DFT results

According to r2SCAN + SOC, Hf2Fe3Ir [R-3m] has a total spin magnetisation (μ₀M_spin) of 0.88 T.

According to HSE, V4Mo [No. 166] (pressurized to 12 GPa) has a lowest ω_opt(Γ) (< 0 if imaginary) of 212.2 cm^-1.

According to GGA-PBEsol, BiAuOSe [No. 67] (using the YAuOSe cell parameters) has a lowest ω_opt(Γ) (< 0 if imaginary) of 20.53 cm^-1.

At the r²SCAN level, the (10-11) surface of AgGaAl2 [R-3m] shows a specific surface energy of 0.72 J m-2.

At the a dielectric-dependent hybrid + SOC level, the PbTiO3/CaSnO3 heterojunction, strained to La0.5Y0.5GaO3 (001) shows a band offset VBM(PbTiO3) − VBM(CaSnO3) of 2.09 eV, a theoretical band gap of PbTiO3 of 2.26 eV and a theoretical band gap of CaSnO3 of 5.39 eV.

According to r2SCAN+rVV10 with HSE06 band edges, the N self-interstitial (N_i) in La4N2Se3 [No. 15] (remark: further charges may be stable) has a (−/3−) CTL above the VBM of 2.02 eV and a (−/3−) CTL below the CBM of 0.36 eV.

According to r²SCAN, Y2Pd [No. 62] has an average atomic basin volume of yttrium from Bader analysis of 18.9 Å^3 and an average atomic basin volume of palladium from Bader analysis of 38.7 Å^3.

According to r2SCAN + SOC, CrGeTe3 [R-3] has a Cr orbital magnetic moment (spin quantization axis along a) of 0.029 Bohr magnetons.

According to HSE03, a substitutional Zr impurity at the Hf site (Zr_Hf) in Hf2Ge [No. 140] (1 out of 16) has a DOS within ~0.4 eV of EF of 0.336 states/eV per atom.

At the HSE level, Rh3Ir [No. 139] (remark: doubtful: it includes the strain energy of another functional's geometry) shows a ΔEf of -0.01 eV/atom.

According to r²SCAN, the (111) surface of VAl [Cmmm] has a work function φ of 4.57 eV.

At the r²SCAN level, LaY2Cu6 [No. 191] shows a resistivity–mean free path product along the worst axis of 13.1 ×10⁻¹⁶ Ω m².

According to r²SCAN, Pt5Cu2 [No. 15] has a plasma frequency of 3.33 eV, a r.m.s. Fermi speed of 2.69 ×10⁵ m/s, a product of resistivity and mean free path of 13.8 ×10⁻¹⁶ Ω m², an ωp,min of 2.87 eV, a ħω_p (max) of 4.04 eV and a figure of merit ρλ along the optimal transport axis of 10.4 ×10⁻¹⁶ Ω m².

At the GGA-PBEsol level, Sc3In2GaN6 [No. 10] shows a bulk elastic modulus of 198 GPa.

According to r²SCAN, La2IrGe [No. 11] has a dNN(Ir–Ge) of 2.74 Å and a dNN(La–Ir) of 2.97 Å.

According to r2SCAN with HSE06 band edges, a substitutional F impurity at the O site (F_O) in monoclinic tungstic oxide [No. 14] (Wyck. 4e, frac. coords 0.02 0.24 0.74, defect's lowest-energy growth limit) (remark: further charges may be stable) has a formation energy at the VBM for charge state +1 of -2.84 eV.